Simulation summary

With r²SCAN, we obtain for BaPdTeO₆ [P312] (remark: signs depend on the cell's orientation) a r22 (electronic contribution) of -1.75 pm/V and a r41 (electronic contribution) of 0.00 pm/V.
Calculations on a trigonal BaMg₂P₂(0001)/cubic Ba₂MgWO₆(111) stack with r²SCAN+rVV10 with HSE06 band edges yield a ΔE_v (BaMg₂P₂ relative to Ba₂MgWO₆) of 3.44 eV and a ΔE_c (BaMg₂P₂ relative to Ba₂MgWO₆) of 0.91 eV.
Calculations on SrNi4Si6 [I-42m] with r²SCAN yield an unscreened Drude ħω_p of 3.99 eV, a lowest principal unscreened plasma frequency of 3.00 eV, a lowest volume plasmon energy E_p of 17.19 eV, a solar absorptance of an opaque sample of 44 %, a T_vis of a 10 nm film of 18 % and a hyperbolic bandwidth of 0.00 eV.
With r²SCAN+rVV10 shifted to the HSE06 gap, we obtain for Rb₂CdPH [P2₁/m] a theoretical onset–gap separation (E_onset − E_gap) of 0.20 eV, a direct absorption onset at α = 10 μm⁻¹ of 2.69 eV, a direct contribution to the absorption coefficient at 589 nm of 0.00 per μm and a theoretical maximum power conversion efficiency of a 0.5 μm thick solar cell from direct absorption of 10.9 %.